compound & space group & method & result \\
\hline
GaAl$_3$N$_3$P & Pm & r2SCAN & cell volume V (Z = 1) 101.4 Å³; volume per atom 12.68 Å³ \\
AlAuCa$_6$ & C2/m & PBE & volume of the conventional unit cell (Z = 2) 536.3 Å³; volume per atom 33.52 Å³ \\